Calculated properties

Crystal	Symmetry	Case	Functional	Surface ionization potential (IP) [eV]
Al4 Ba1 O7(010) surface	Pnma	outermost layer Al, subsurface 2 O, from the bulk band edges	DFT (r2SCAN)	7.27